First-principles data

1. Rh2NbSc (Fm-3m): PBE formation energy -0.58 eV per atom
2. MoFeLaO6 (P21/m): r2SCAN formation energy -2.50 eV per atom
3. Mo4S2Se3Te3 (P3m1): PET-OMat-S (machine-learned potential) (remark: doubtful: it includes the strain energy of another functional's geometry) formation energy -0.54 eV per atom
4. AlLuO3 (R-3c): r2SCAN formation energy -3.55 eV per atom
5. Ni2YB2C (I4/mmm): PBEsol formation energy -0.56 eV per atom
6. K4HfTe3Br2 (Cmcm): r2SCAN+rVV10 formation energy -1.47 eV per atom
7. CuMgMn3Ti3O12 (P1): r2SCAN formation energy -2.58 eV per atom
8. ScRbSe2 (R-3m): r2SCANh formation energy -1.90 eV per atom
9. sulvanite Cu3NbTe4 (P-43m): PBEsol formation energy -0.25 eV per atom
10. GeTa4Te4 (Ibam): PBE formation energy -0.36 eV per atom
11. Be3Ir (Fm-3m): r2SCAN formation energy -0.37 eV per atom
12. CoF2·2H2O (C2/m): r2SCAN+rVV10 formation energy -1.47 eV per atom